With r2SCAN+U, at 300 K with vibrations, we obtain for PtTiO₄ (platinum titanium oxide) in Cmmm a r2SCAN+U volume at 300 K including vibrational effects of 10.78 A^3/atom.